DFT results

PBEsol run on PuB6 (P4/mmm) finished: total magnetic moment per atom = 0.0 μB per atom
r2SCAN+rVV10 with HSE06 band edges run on ScSbSe3 (P21/m), interstitial H, in the growth that favours it most finished: formation energy with the Fermi level at midgap = 1.66 eV
r2SCAN+rVV10 shifted to the HSE06 gap run on orthorhombic C₄H₃N₃O (Pna2₁) finished: long-wavelength limit of the optical refractive index n∞ = 1.81, high-frequency dielectric constant = 3.28, refractive index at a wavelength of 589 nm = 1.86, long-wavelength refractive-index anisotropy = 0.489, Δn at 589 nm = 0.561, V-number = 20
r2SCAN+U+rVV10 run on trigonal Mn₂SnCl₆ (P-31m) finished: Mn–Cl nearest-neighbor distance = 2.53 Å, Sn–Cl nearest-neighbor distance = 2.84 Å
PBEsol+DMFT run on rhombohedral Ba₃NiO₄ (R-3c), under uniaxial strain of -1% in the [0001] direction finished: max. long-lived d moment (PM state) = 1.883 Bohr magnetons, largest instantaneous d-shell magnetic moment = 1.926 Bohr magnetons
r2SCAN run on NaScGe₂O₆ pyroxene, at T = 600 K finished: 3rd-order/2nd-order force ratio in percent for thermal displacements with classical statistics = 22, Γ_4ph as a percentage of Γ_total for heat-carrying phonons = 33, tunnelling contribution as a percentage of thermal conductivity = 45
r2SCAN with HSE06 band edges run on zircon-type scandium phosphate (I4₁/amd), hafnium-on-scandium substitution (remark: further charges may be stable) finished: unpaired-spin count for q = +1 = 0.00, unpaired-spin count for q = 0 = 1
BEEF-vdW run on B19 TiPd (Pmma), +2.4% equibiaxial strain in (100) finished: DOS near EF (about ±0.2 eV) = 1.395 states/eV per atom, average Fermi velocity = 2.529 10⁵ m/s, strain energy Es = 11.28 meV/atom, average in-plane normal stress (+ tensile, − compressive) = 4.717 GPa
r2SCAN+rVV10 run on monoclinic ordered MoTe₁.₅Se₀.₅ (Pm) finished: resistivity–mean free path product along the worst axis = 325 ×10⁻¹⁶ Ω m²
mBEEF run on IrAu7 (Fm-3m) finished: atomic volume = 16 A^3/atom
r2SCAN run on V12Ge3Si (Pmmm) finished: V 3d partial density of states at the Fermi level per eV per V atom = 1.42, Ge 4s partial density of states at the Fermi level per eV per Ge atom = 0.015, Ge 4p partial density of states at the Fermi level per eV per Ge atom = 0.17, Si 3p partial density of states at the Fermi level per eV per Si atom = 0.18
r2SCAN+rVV10, against HSE06's band edges run on orthorhombic ordered InAs₀.₇₅P₀.₂₅ (Pmm2), nickel-on-indium substitution finished: acceptor energy level EA measured from the top of the valence band = 0.42 eV, trap depth of the deepest defect level, relative to the nearest band edge = 0.21 eV